First-principles data

With hybrid DFT (HSE06), we obtain for RbKSeS [P3m1] (fixed CsKSeS cell) a computed energy band gap of 2.01 eV.
With DFT (r2SCAN), we obtain for Hf₂ZrNiPd₃As₄ [Pm] a mean Bader atomic volume of hafnium of 13.7 Å3, a mean Bader atomic volume of zirconium of 14.1 Å3, a mean Bader atomic volume of nickel of 13.1 Å3, a mean Bader atomic volume of palladium of 18.4 Å3 and a mean Bader atomic volume of arsenic of 21.0 Å3.
Calculations on PdNi₆Co₂In₃ [P3m1] with PET-OMat-S (machine-learned potential) yield a wavenumber of the lowest-lying optical phonon at the Brillouin zone centre (negative if imaginary) of 41.29 cm^-1.
Calculations on YCoAl₅ [P4/mmm] (+1% axial strain in the [100] direction) with hybrid DFT (HSE06) yield a DOS near EF (about ±0.2 eV) of 0.223 states/eV per atom, a strain energy Es of 1.077 meV atom⁻¹ and a uniaxial stress (tension positive) of 2.042 GPa.
With DFT (r2SCAN), we obtain for RbLiSiF₆ [P312] a convex hull distance ΔE_hull of 17 meV atom⁻¹, an atomisation energy per atom of 4.75 eV atom⁻¹ and a density of 2.97 g/cm3.
Calculations on BaPt₄Ga [F4̄3m] with DFT (PBEsol) yield a computed energy band gap of 0.00 eV.
Calculations on Ga₄GeS₇ [Pc] with DFT (r2SCAN) yield a hole effective mass along b of 1.8 mₑ, a [101̄] hole mass of 2.3 mₑ and a mh* (25° from a*) of 9.7 mₑ.
Calculations on Y6CS2 [C2/m] with r²SCAN+rVV10 yield a B0 of 63 GPa.
With hybrid DFT (HSE06), we obtain for YTiRuO6 [Pmn21] a computed Eg^dir of 1.71 eV and a computed SOC-corrected band gap of 1.63 eV.
Calculations on Cs₂PbHg₂Te₄ [C2/m] with r²SCAN+rVV10 yield a convex hull distance ΔE_hull of 0.0 meV atom⁻¹, an atomisation energy per atom of 2.49 eV atom⁻¹, a density of 6.71 g/cm3 and a SOC-corrected formation energy of -0.674 eV atom⁻¹.
With hybrid DFT (HSE06), we obtain for NaV5Br12 [P1] a computed energy band gap of 1.34 eV.
Calculations on VPd3 [Pm-3m] with DFT (PBEsol) yield a DOS near EF (about ±0.4 eV) of 1.000 states/eV per atom, a spin polarization P close to the Fermi level of 76.40 % and a highest spin magnetic moment among all atomic sites of 1.314 μ_B.